Within r2SCAN+rVV10, PtTe₂ monolayer supported on Mo(111) (remark: the sheet didn't stay whole) is found to have an ideal work of separation (unrelaxed) of 2.688 J m⁻², an interface distance d of 1.826 Å, a WF of the contact of 4.059 eV and a shift of the vacuum level caused by the 2D overlayer of 0.639 eV.